DFT results

Q: What does r2SCAN with spin–orbit coupling give for electron transport in Ba₂BiO₆Sb in R-3, No. 148?
A: The Seebeck coefficient (1e+18 cm⁻³ doping, 300 K) is -475 μV K⁻¹, the Seebeck coefficient (1e+19 cm⁻³ doping, 300 K) is -280 μV K⁻¹, the Seebeck coefficient (1e+20 cm⁻³ doping, 300 K) is -117 μV K⁻¹ and the Seebeck coefficient (1e+21 cm⁻³ doping, 300 K) is -41 μV K⁻¹.

Task: estimate the r2SCAN with spin–orbit coupling result for p-type carriers in monoclinic O₇P₂Si in P2₁/c, No. 14 (remark: The holes are so heavy that they may hop rather than move in bands, which the calculation assumes).
Answer: Seebeck coefficient (1e+18 cm⁻³ doping, 300 K) 726 μV K⁻¹, Seebeck coefficient (1e+19 cm⁻³ doping, 300 K) 528 μV K⁻¹, Seebeck coefficient (1e+20 cm⁻³ doping, 300 K) 331 μV K⁻¹ and Seebeck coefficient (1e+21 cm⁻³ doping, 300 K) 149 μV K⁻¹

Q: What does HSE give for electron transport in O₂STm₂ in P-3m1, No. 164?
A: The Seebeck coefficient (1e+18 cm⁻³ doping, 300 K) is -519 μV K⁻¹, the Seebeck coefficient (1e+19 cm⁻³ doping, 300 K) is -323 μV K⁻¹, the Seebeck coefficient (1e+20 cm⁻³ doping, 300 K) is -144 μV K⁻¹ and the Seebeck coefficient (1e+21 cm⁻³ doping, 300 K) is -39 μV K⁻¹.

Task: estimate the HSE06 with spin–orbit coupling result for electron transport in double perovskite Ba₂LuNbO₆.
Answer: Seebeck coefficient (1e+18 cm⁻³ doping, 300 K) -642 μV K⁻¹, Seebeck coefficient (1e+19 cm⁻³ doping, 300 K) -445 μV K⁻¹, Seebeck coefficient (1e+20 cm⁻³ doping, 300 K) -255 μV K⁻¹ and Seebeck coefficient (1e+21 cm⁻³ doping, 300 K) -89 μV K⁻¹

Q: What does HSE06 with spin–orbit coupling give for electron transport in Ag₂F₆Ge in P2₁/c, No. 14?
A: The Seebeck coefficient (1e+18 cm⁻³ doping, 300 K) is -404 μV K⁻¹, the Seebeck coefficient (1e+19 cm⁻³ doping, 300 K) is -213 μV K⁻¹ and the Seebeck coefficient (1e+20 cm⁻³ doping, 300 K) is -68 μV K⁻¹.

Q: What does r2SCAN with spin–orbit coupling give for electrons in BiInS2 in R-3m (remark: The undoped crystal's own electrons and holes change the coefficient by 10 μV/K or more up to 10²¹ per cm³ at 300 K, up to 10²¹ at 600 K and up to 10²¹ at 900 K, and the second set's often at heavier doping and lower temperature too. Those values hang on the overlap, and on giving electrons and holes the same relaxation time. r2SCAN can close a real gap. HSE06 gives these bands no gap)?
A: The Seebeck coefficient (1e+20 cm⁻³ doping, 300 K) is -1 μV K⁻¹ and the Seebeck coefficient (1e+21 cm⁻³ doping, 300 K) is -1 μV K⁻¹.

Task: estimate the HSE06 with spin–orbit coupling result for p-type carriers in BiHO₆Se₂ in Cmc2₁, No. 36.
Answer: Seebeck coefficient (1e+18 cm⁻³ doping, 300 K) 651 μV K⁻¹, Seebeck coefficient (1e+19 cm⁻³ doping, 300 K) 454 μV K⁻¹, Seebeck coefficient (1e+20 cm⁻³ doping, 300 K) 260 μV K⁻¹ and Seebeck coefficient (1e+21 cm⁻³ doping, 300 K) 101 μV K⁻¹

Q: What does r2SCAN with spin–orbit coupling give for electrons in thortveitite-type Mg2As2O7 in C2/m?
A: The Seebeck coefficient (1e+18 cm⁻³ doping, 300 K) is -383 μV K⁻¹, the Seebeck coefficient (1e+19 cm⁻³ doping, 300 K) is -194 μV K⁻¹ and the Seebeck coefficient (1e+20 cm⁻³ doping, 300 K) is -59 μV K⁻¹.

Task: estimate the HSE06 with spin–orbit coupling result for p-type carriers in Ba₃O₄P₂Se₄ in P-1, No. 2.
Answer: Seebeck coefficient (1e+18 cm⁻³ doping, 300 K) 512 μV K⁻¹, Seebeck coefficient (1e+19 cm⁻³ doping, 300 K) 314 μV K⁻¹, Seebeck coefficient (1e+20 cm⁻³ doping, 300 K) 120 μV K⁻¹ and Seebeck coefficient (1e+21 cm⁻³ doping, 300 K) 26 μV K⁻¹

Task: estimate the r2SCAN with spin–orbit coupling result for electron transport in Cd₄S₂SeTe in I-42m, No. 121.
Answer: Seebeck coefficient (1e+18 cm⁻³ doping, 300 K) -227 μV K⁻¹, Seebeck coefficient (1e+19 cm⁻³ doping, 300 K) -80 μV K⁻¹ and Seebeck coefficient (1e+20 cm⁻³ doping, 300 K) -23 μV K⁻¹

Q: What does HSE06 with spin–orbit coupling give for holes in InGeSe3 in P-31m?
A: The Seebeck coefficient (1e+18 cm⁻³ doping, 300 K) is 602 μV K⁻¹, the Seebeck coefficient (1e+19 cm⁻³ doping, 300 K) is 404 μV K⁻¹, the Seebeck coefficient (1e+20 cm⁻³ doping, 300 K) is 208 μV K⁻¹ and the Seebeck coefficient (1e+21 cm⁻³ doping, 300 K) is 53 μV K⁻¹.

Task: estimate the r2SCAN with spin–orbit coupling result for electron transport in GaNb₃O₉ in Pmc2₁, No. 26.
Answer: Seebeck coefficient (1e+18 cm⁻³ doping, 300 K) -623 μV K⁻¹, Seebeck coefficient (1e+19 cm⁻³ doping, 300 K) -425 μV K⁻¹, Seebeck coefficient (1e+20 cm⁻³ doping, 300 K) -234 μV K⁻¹ and Seebeck coefficient (1e+21 cm⁻³ doping, 300 K) -86 μV K⁻¹

Q: What does r2SCAN with spin–orbit coupling give for p-type carriers in AgFSSr in P4/nmm, No. 129?
A: The Seebeck coefficient (1e+18 cm⁻³ doping, 300 K) is 652 μV K⁻¹, the Seebeck coefficient (1e+19 cm⁻³ doping, 300 K) is 453 μV K⁻¹, the Seebeck coefficient (1e+20 cm⁻³ doping, 300 K) is 256 μV K⁻¹ and the Seebeck coefficient (1e+21 cm⁻³ doping, 300 K) is 74 μV K⁻¹.

Task: estimate the HSE06 with spin–orbit coupling result for electron transport in O₃ScY in R-3, No. 148.
Answer: Seebeck coefficient (1e+18 cm⁻³ doping, 300 K) -693 μV K⁻¹, Seebeck coefficient (1e+19 cm⁻³ doping, 300 K) -494 μV K⁻¹, Seebeck coefficient (1e+20 cm⁻³ doping, 300 K) -299 μV K⁻¹ and Seebeck coefficient (1e+21 cm⁻³ doping, 300 K) -126 μV K⁻¹

Q: What does HSE06 with spin–orbit coupling give for p-type carriers in BrF₄K in I4/mcm, No. 140 (remark: The holes are so heavy that they may hop rather than move in bands, which the calculation assumes)?
A: The Seebeck coefficient (1e+18 cm⁻³ doping, 300 K) is 850 μV K⁻¹, the Seebeck coefficient (1e+19 cm⁻³ doping, 300 K) is 651 μV K⁻¹, the Seebeck coefficient (1e+20 cm⁻³ doping, 300 K) is 453 μV K⁻¹ and the Seebeck coefficient (1e+21 cm⁻³ doping, 300 K) is 251 μV K⁻¹.

Q: What does HSE06 with spin–orbit coupling give for p-type carriers in Ca₂GaGeN in P2₁/m, No. 11?
A: The Seebeck coefficient (1e+18 cm⁻³ doping, 300 K) is 392 μV K⁻¹, the Seebeck coefficient (1e+19 cm⁻³ doping, 300 K) is 203 μV K⁻¹ and the Seebeck coefficient (1e+20 cm⁻³ doping, 300 K) is 70 μV K⁻¹.

Task: estimate the r2SCAN with spin–orbit coupling result for electron transport in S₃Sb₃Se in P-1, No. 2 (remark: The undoped crystal's own electrons and holes change the coefficient by 10 μV/K or more up to 10²¹ per cm³ at 300 K, up to 10²¹ at 600 K and up to 10²¹ at 900 K, and the second set's often at heavier doping and lower temperature too. Those values, of which some even have their sign reversed, hang on the overlap, and on giving electrons and holes the same relaxation time. r2SCAN can close a real gap. HSE06 gives these bands no gap).
Answer: Seebeck coefficient (1e+18 cm⁻³ doping, 300 K) -1 μV K⁻¹, Seebeck coefficient (1e+19 cm⁻³ doping, 300 K) -1 μV K⁻¹, Seebeck coefficient (1e+20 cm⁻³ doping, 300 K) 0 μV K⁻¹ and Seebeck coefficient (1e+21 cm⁻³ doping, 300 K) 0 μV K⁻¹

Task: estimate the HSE06 with spin–orbit coupling result for electrons in BaBi4O6Br2 in I4/mmm.
Answer: Seebeck coefficient (1e+18 cm⁻³ doping, 300 K) -110 μV K⁻¹, Seebeck coefficient (1e+19 cm⁻³ doping, 300 K) -141 μV K⁻¹ and Seebeck coefficient (1e+20 cm⁻³ doping, 300 K) -51 μV K⁻¹

Task: estimate the HSE06 with spin–orbit coupling result for p-type carriers in β-MoO₄Zn.
Answer: Seebeck coefficient (1e+18 cm⁻³ doping, 300 K) 736 μV K⁻¹, Seebeck coefficient (1e+19 cm⁻³ doping, 300 K) 538 μV K⁻¹, Seebeck coefficient (1e+20 cm⁻³ doping, 300 K) 340 μV K⁻¹ and Seebeck coefficient (1e+21 cm⁻³ doping, 300 K) 153 μV K⁻¹

Task: estimate the HSE06 with spin–orbit coupling result for electrons in La2Si3O9 in P63/m.
Answer: Seebeck coefficient (1e+18 cm⁻³ doping, 300 K) -505 μV K⁻¹, Seebeck coefficient (1e+19 cm⁻³ doping, 300 K) -309 μV K⁻¹, Seebeck coefficient (1e+20 cm⁻³ doping, 300 K) -137 μV K⁻¹ and Seebeck coefficient (1e+21 cm⁻³ doping, 300 K) -57 μV K⁻¹

Q: What does r2SCAN with spin–orbit coupling give for holes in 1T-ZrTe2 in P-3m1 (remark: The undoped crystal's own electrons and holes change the coefficient by 10 μV/K or more up to 10²⁰ per cm³ at 300 K, up to 10²¹ at 600 K and up to 10²¹ at 900 K, and the second set's often at heavier doping and lower temperature too. Those values, of which some even have their sign reversed, hang on the overlap, and on giving electrons and holes the same relaxation time. r2SCAN can close a real gap. HSE06 gives these bands no gap)?
A: The Seebeck coefficient (1e+18 cm⁻³ doping, 300 K) is -16 μV K⁻¹, the Seebeck coefficient (1e+19 cm⁻³ doping, 300 K) is -16 μV K⁻¹, the Seebeck coefficient (1e+20 cm⁻³ doping, 300 K) is -15 μV K⁻¹ and the Seebeck coefficient (1e+21 cm⁻³ doping, 300 K) is 9 μV K⁻¹.

Task: estimate the r2SCAN with spin–orbit coupling result for p-type carriers in P₂V in C2/m, No. 12 (remark: The undoped crystal's own electrons and holes change the coefficient by 10 μV/K or more up to 10²¹ per cm³ at 300 K, up to 10²¹ at 600 K and up to 10²¹ at 900 K, and the second set's often at heavier doping and lower temperature too. Those values, of which some even have their sign reversed, hang on the overlap, and on giving electrons and holes the same relaxation time. r2SCAN can close a real gap. HSE06 gives these bands no gap).
Answer: Seebeck coefficient (1e+18 cm⁻³ doping, 300 K) 0 μV K⁻¹, Seebeck coefficient (1e+19 cm⁻³ doping, 300 K) 1 μV K⁻¹, Seebeck coefficient (1e+20 cm⁻³ doping, 300 K) 9 μV K⁻¹ and Seebeck coefficient (1e+21 cm⁻³ doping, 300 K) 31 μV K⁻¹

Task: estimate the r2SCAN with spin–orbit coupling result for electron transport in La₂O₆RhSc in P2₁/c, No. 14.
Answer: Seebeck coefficient (1e+18 cm⁻³ doping, 300 K) -640 μV K⁻¹, Seebeck coefficient (1e+19 cm⁻³ doping, 300 K) -444 μV K⁻¹, Seebeck coefficient (1e+20 cm⁻³ doping, 300 K) -262 μV K⁻¹ and Seebeck coefficient (1e+21 cm⁻³ doping, 300 K) -107 μV K⁻¹

Task: estimate the r2SCAN with spin–orbit coupling result for holes in AgTaTeO6 in P-31c (remark: The undoped crystal's own electrons and holes change the coefficient by 10 μV/K or more up to 10¹⁹ per cm³ at 900 K, and the second set's often at heavier doping and lower temperature too. Those values, of which some even have their sign reversed, hang on the gap, and on giving electrons and holes the same relaxation time. r2SCAN usually makes a gap too narrow. HSE06 gives these bands a gap of 2.26 eV).
Answer: Seebeck coefficient (1e+18 cm⁻³ doping, 300 K) 692 μV K⁻¹, Seebeck coefficient (1e+19 cm⁻³ doping, 300 K) 494 μV K⁻¹, Seebeck coefficient (1e+20 cm⁻³ doping, 300 K) 300 μV K⁻¹ and Seebeck coefficient (1e+21 cm⁻³ doping, 300 K) 132 μV K⁻¹